GaAl$_{4}$P$_{4}$Sb in R3m by GFN1-xTB (tight binding) -> cell volume (hexagonal axes) 667.2 Å³, number of atoms in the cell 30, volume per atom 22.24 Å³
Ta2V3B12 in C2/m by r2SCAN meta-GGA -> unit-cell volume 276.8 Å³, number of atoms in the cell 34, volume per atom 8.140 Å³
Sn in P-62m by mBEEF -> volume of the unit cell 236.5 Å³, number of atoms in the cell 9
Ba$_{2}$TeSe in R$\bar{3}$m by r²SCAN+rVV10 -> unit cell volume (hexagonal axes) 473.8 Å³, number of formula units Z 3
Ag$_{2}$Au$_{3}$In$_{2}$ in C2/m by r2SCAN meta-GGA -> volume of the unit cell 273.4 Å³, number of atoms in the cell 14
GaAl6P7 in R3m by MACE-MPA-0+D3(BJ) (machine-learned potential) -> cell volume V (hexagonal axes, 42 atoms) 846.6 Å³
Mg$_{5}$TeS$_{4}$ in I4/mmm by r2SCAN meta-GGA -> unit-cell volume 390.8 Å³, number of atoms in the cell 20
K$_{5}$ClBr$_{4}$ in I4/mmm by GGA-PBE -> cell volume V (20 atoms) 735.2 Å³, volume per atom 36.76 Å³
Hg$_{3}$Zn$_{2}$Se$_{2}$Te$_{3}$ in Cm by r2SCAN meta-GGA -> unit cell volume (20 atoms) 597.7 Å³
CaScCuSe3 in P21/m by MACE-MPA-0 (machine-learned potential) -> unit cell volume (12 atoms) 269.1 Å³
Cu$_{4}$Zn$_{2}$SiGeS$_{8}$ in Pm by r2SCAN meta-GGA -> volume of the conventional unit cell 291.6 Å³, number of formula units Z 1
TiMo2Au in P4/nmm by r2SCAN meta-GGA -> unit cell volume (Z = 2) 128.5 Å³
MgZn2F6 in P-31m by CHGNet 0.3.0 (machine-learned potential) -> cell volume V (Z = 1) 105.8 Å³, volume per atom 11.76 Å³
MgVF$_{6}$ in P$\bar{1}$ by r²SCAN+U -> volume of the unit cell (8 atoms) 99.92 Å³
Gd$_{3}$ScC in Pm$\bar{3}$m by r2SCAN meta-GGA -> unit cell volume (Z = 1) 130.3 Å³
elpasolite Rb$_{2}$NaScF$_{6}$ by HSE06 hybrid DFT -> cell volume V (Z = 4) 648.8 Å³, volume per atom 16.22 Å³
Rb2KCrO4 in P-1 by r²SCAN+U -> volume of the unit cell (Z = 2) 303.4 Å³
MgZnO2 in P3m1 by PBE+U -> volume of the unit cell 49.05 Å³, number of atoms in the cell 4
LiReCo$_{3}$P$_{12}$ in R$\bar{3}$ by r2SCAN meta-GGA -> unit cell volume (hexagonal axes) 723.2 Å³, number of atoms in the cell 51, volume per atom 14.18 Å³
La$_{5}$Si$_{2}$O$_{12}$ in C2/m by HSE06 hybrid DFT -> unit cell volume (38 atoms) 541.7 Å³
Zr$_{5}$CuSb$_{3}$ in P6$_{3}$/mcm by GGA-PBE -> cell volume (18 atoms) 376.8 Å³, volume per atom 20.93 Å³
Au$_{2}$Ag$_{3}$ in Immm by MACE-MPA-0 (machine-learned potential) -> unit cell volume (10 atoms) 179.8 Å³, volume per atom 17.98 Å³
Cs$_{2}$RbCuF$_{6}$ in Fm$\bar{3}$m by GGA-PBEsol -> volume of the unit cell (Z = 4) 752.5 Å³
W$_{2}$Ru$_{3}$Al$_{3}$ in Amm2 by r²SCAN+SOC -> cell volume 229.7 Å³, number of atoms in the cell 16, volume per atom 14.36 Å³